{"compound": "Sn3Ge3N8", "space_group": "R-3m", "method": "PBE", "volume of the conventional unit cell (hexagonal axes, 42 atoms) [Å³]": 501.4}
{"compound": "hexagonal Ti2NbCu6", "space_group": "P6/mmm", "method": "r2SCAN", "volume of the conventional unit cell (9 atoms) [Å³]": 118.7, "volume per atom [Å³]": 13.19}
{"compound": "monoclinic In5Al2GaSe8", "space_group": "C2", "method": "PET-OMat-S (machine-learned potential)", "volume of the conventional unit cell [Å³]": 886.2, "number of atoms in the cell": 32}
{"compound": "monoclinic In2B3As2Sb3", "space_group": "Cm", "method": "PET-OMat-S (machine-learned potential)", "volume of the conventional unit cell (Z = 2) [Å³]": 425.0}